Computed values

Compound, Space group, Functional, Result
RhPt9Zn2, P4/mmm, r2SCAN meta-GGA, volume of the conventional unit cell 178.1 Å³; number of atoms in the cell 12
InGaAlBAs4, I-4, r2SCAN meta-GGA, cell volume V 343.0 Å³; number of formula units Z 2
Pb2GaSbO6, P4/mmm, r2SCAN+rVV10, volume of the unit cell (Z = 1) 124.0 Å³; volume per atom 12.40 Å³
HfNiGa, P-62m, PET-OMat-S (machine-learned potential), cell volume V 139.0 Å³; number of formula units Z 3; volume per atom 15.45 Å³
LaTaO4, Cmc21, HSE06 hybrid DFT, cell volume 328.6 Å³; number of atoms in the cell 24; volume per atom 13.69 Å³
B1 GaN, -, AM05, cell volume (Z = 4) 75.18 Å³; volume per atom 9.397 Å³
monoclinic NiCo2Se4, C2/m, r2SCAN meta-GGA, volume of the conventional unit cell 233.7 Å³; number of formula units Z 2
Sn7Si, P-43m, DFT-LDA, unit cell volume 248.7 Å³; number of formula units Z 1
PbMgGe2O6, R-3, r2SCAN+rVV10, "conventional cell volume (hexagonal axes, 60 atoms) 741.0 Å³"
rock-salt LiCl, Fm-3m, PET-MAD-S 1.6 (machine-learned potential), cell volume (8 atoms) 134.2 Å³; volume per atom 16.77 Å³
SiNCl, Pca2_1, r2SCAN+D4, unit cell volume 209.8 Å³; number of atoms in the cell 12
La2Ag4Zn3, Fmmm, r2SCAN meta-GGA, cell volume (36 atoms) 737.6 Å³
PbCd5S6, R3, PBEsol+D3(BJ), conventional cell volume (hexagonal axes) 919.9 Å³; number of formula units Z 3
Hf3ZrC4, Pm-3m, r2SCAN meta-GGA, unit-cell volume 101.1 Å³; number of formula units Z 1
Ti3Co, Immm, r2SCAN-L, unit cell volume 118.6 Å³; number of formula units Z 2
Pd8InB, P-3m1, DFT (PBEsol), unit-cell volume (40 atoms) 575.6 Å³; volume per atom 14.39 Å³
SrBe2PAs, I4mm, SevenNet-0 (machine-learned potential), unit cell volume (Z = 2) 175.2 Å³
NaSrCoH6, F-43m, DFT (PBEsol), unit cell volume (36 atoms) 371.4 Å³
BaSeS, Cc, r2SCAN meta-GGA, unit-cell volume 382.1 Å³; number of atoms in the cell 12
KSrBiF6, P3, HSE06 hybrid DFT, unit-cell volume 138.6 Å³; number of formula units Z 1
Cs3AsO3S, P2_1/m, r2SCAN+rVV10, volume of the unit cell (Z = 2) 404.0 Å³
NbZr3C2N2, Cmmm, r2SCAN meta-GGA, conventional cell volume (16 atoms) 193.5 Å³
Ba2ScGaO5, Imma, r2SCAN meta-GGA, cell volume 549.7 Å³; number of atoms in the cell 36
LiCu2PSe4, I-42m, WC, cell volume (16 atoms) 336.1 Å³